Simulation summary

- ZrTiSe4 [P2/m]: vdW-DF-cx electronic DOS in a window of about ±0.2 eV centered on the Fermi energy 0.193 states/eV per atom
- InB3P4 [Cm]: WC electronic DOS in a window of about ±0.2 eV centered on the Fermi energy 0.199 states/eV per atom
- TiHfN2 [R-3m], at 6 GPa: LAK electronic DOS in a window of about ±0.2 eV centered on the Fermi energy 0.378 states/eV per atom, average v_F 6.637 10⁵ m/s
- Nb2Hf2CN2 [Imm2]: r2SCAN+SOC electronic DOS in a window of about ±0.2 eV centered on the Fermi energy 0.352 states/eV per atom
- HfPtCuIn [F-43m]: HSE06 electronic DOS in a window of about ±0.2 eV centered on the Fermi energy 0.222 states/eV per atom, average v_F 5.723 10⁵ m/s
- RuIr [P-3m1]: PBEsol (remark: doubtful: the average over energy may be far from the value at the Fermi level itself, and can even change the other way) electronic DOS in a window of about ±0.2 eV centered on the Fermi energy 0.867 states/eV per atom
- Ir2RhAl3 [Cmmm], +1% biaxial strain in the (001) plane: r2SCAN electronic DOS in a window of about ±0.2 eV centered on the Fermi energy 0.336 states/eV per atom, total energy per atom referenced to zero strain 3.565 meV atom⁻¹, mean in-plane stress (negative in compression) 3.953 GPa
- calcium iridium zinc carbide Ca2IrZnC [P4/mmm]: HSE06 electronic DOS in a window of about ±0.2 eV centered on the Fermi energy 0.311 states/eV per atom, modulus of rigidity (Hill average) 46.32 GPa, VRH-averaged elastic modulus E 116.2 GPa, elastic stiffness constant C11 136.0 GPa, elastic stiffness constant C12 10.13 GPa, elastic stiffness constant C13 24.64 GPa
- Zr2InN [P63/mmc]: WC electronic DOS in a window of about ±0.2 eV centered on the Fermi energy 0.413 states/eV per atom
- calcium magnesium antimonide CaMgSb [I4/mmm], -1% [001] uniaxial strain: PBEsol electronic DOS in a window of about ±0.2 eV centered on the Fermi energy 0.258 states/eV per atom, total energy per atom referenced to zero strain 0.815 meV atom⁻¹, uniaxial stress (tension positive) -0.961 GPa
- Nb2PbC [P63/mmc], on the lattice of Nb2GaC: r2SCAN+rVV10 electronic DOS in a window of about ±0.2 eV centered on the Fermi energy 0.386 states/eV per atom
- Mg-Ti-Ga compound MgTi2Ga2 [P4/mbm], (101)-oriented surface, film thickness 9.2 Å: r2SCAN electronic DOS in a window of about ±0.2 eV centered on the Fermi energy 0.710 states/eV per atom
- cobalt platinum silicide Co2PtSi2 [P4/mbm], (100)-oriented surface, film thickness 13.2 Å: r2SCAN (remark: doubtful: a missing or small moment may come from starting with too little spin, or none) electronic DOS in a window of about ±0.2 eV centered on the Fermi energy 0.699 states/eV per atom
- Co-Fe-Ni compound Co2FeNi6 [C2/m]: r2SCAN electronic DOS in a window of about ±0.2 eV centered on the Fermi energy 0.848 states/eV per atom, spin polarization near the Fermi level -69.10 %, maximum spin magnetic moment on a single atom 3.032 Bohr magnetons
- Mg-Ir-Pt-Al compound Mg4IrPtAl2 [P-6m2], (11-20)-oriented surface, film thickness 6.5 Å: SG4 (remark: doubtful) electronic DOS in a window of about ±0.2 eV centered on the Fermi energy 0.523 states/eV per atom
- Co4Ni [Immm], (001) surface, 6.1 Å film: r2SCAN electronic DOS in a window of about ±0.2 eV centered on the Fermi energy 0.870 states/eV per atom, spin polarization near the Fermi level -71.96 %, maximum spin magnetic moment on a single atom 1.955 Bohr magnetons